Formula; Symmetry; System; Functional; Remark; Result
WMoS4; Pmma; carriers: electrons; PBEsol, with HSE06's band energies; not converged; electron mobility μe along the most favorable axis, from full electron–phonon matrix elements 46 cm²/(V s)
RuVB; P-62m, #189; -; DFT-r2SCAN; -; "imaginary part of the dielectric constant due to interband transitions at 0.5 eV 61; imaginary part of the dielectric constant due to interband transitions at 0.75 eV 37; imaginary part of the dielectric constant due to interband transitions at 1 eV 26; imaginary part of the dielectric constant due to interband transitions at 1.25 eV 22; imaginary part of the dielectric constant due to interband transitions at 1.5 eV 23; imaginary part of the dielectric constant due to interband transitions at 2 eV 29"
InNi2Tm2; Cmmm, #65; -; DFT-r2SCAN; -; incompressibility 90 GPa
Cu3NiRuCo2; Amm2, #38; -; DFT-PBEsol; -; atomic volume 11.2 Å^3/atom
Sr2GeTe4; P21/m, #11; -; r2SCAN+rVV10; -; centre of gravity of the occupied Te 5p states with respect to the top of the valence band -2.10 eV
V3SrTl2F12; C2/m, #12; -; r2SCAN+U; -; degree of transport spin polarisation 100 %
(10-12)-oriented V2HfBaO8 surface; P-3m1, #164; O-terminated, with O beneath, from the bulk band edges; DFT-r2SCAN; -; surface electron affinity 4.15 eV
NiCo5O12; P-1; -; r2SCAN+U+rVV10; -; asymptotic Curie temperature -93 K